{"compound": "Si₃GeN₄O₂", "space_group": "P1, No. 1", "method": "r2SCAN meta-GGA", "volume of the conventional unit cell (10 atoms) [Å³]": 123.1}
{"compound": "Pd6Cu", "space_group": "R-3", "method": "HSE06 hybrid DFT", "volume of the conventional unit cell (hexagonal axes, 21 atoms) [Å³]": 306.1}
{"compound": "LiScBr₄", "space_group": "P2/m, No. 10", "method": "HSE06+D3", "volume of the conventional unit cell [Å³]": 167.6, "number of atoms in the cell": 6}
{"compound": "Zn₄SSe₂Te", "space_group": "Fmm2, No. 42", "method": "DFT (PBE)", "volume of the conventional unit cell [Å³]": 769.4, "number of atoms in the cell": 32}
{"compound": "GdPt₂Si₂", "space_group": "I4/mmm, No. 139", "method": "r2SCAN meta-GGA", "volume of the conventional unit cell [Å³]": 172.8, "number of atoms in the cell": 10}
{"compound": "YAlSi", "space_group": "P4/nmm, No. 129", "method": "DFT (PBEsol)", "volume of the conventional unit cell [Å³]": 114.6, "number of atoms in the cell": 6, "volume per atom [Å³]": 19.09}
{"compound": "MgZn₄S₃Se₂", "space_group": "R3m, No. 160", "method": "PET-MAD-S 1.6 (machine-learned potential)", "volume of the conventional unit cell (hexagonal axes, 30 atoms) [Å³]": 643.5, "volume per atom [Å³]": 21.45}
{"compound": "ScMgIn", "space_group": "P6₃/mmc, No. 194", "method": "r2SCAN meta-GGA", "volume of the conventional unit cell (6 atoms) [Å³]": 132.4, "volume per atom [Å³]": 22.06}
{"compound": "AgCNS", "space_group": "Pnnm, No. 58", "method": "MACE-MPA-0 (machine-learned potential)", "volume of the conventional unit cell (Z = 4) [Å³]": 347.8, "volume per atom [Å³]": 21.74}
{"compound": "RuNi₃Si₂", "space_group": "P3̄m1, No. 164", "method": "DFT (PBE)", "volume of the conventional unit cell (6 atoms) [Å³]": 69.31}
{"compound": "MnPd", "space_group": "P4/mmm, No. 123", "method": "HSE06 hybrid DFT", "remark": "not the ground state", "volume of the conventional unit cell [Å³]": 31.27, "number of formula units Z": 1, "volume per atom [Å³]": 15.64}
{"compound": "La₂Mn₂O₃Se₂", "space_group": "I4/mmm, No. 139", "method": "HSE06 hybrid DFT", "volume of the conventional unit cell (18 atoms) [Å³]": 325.1}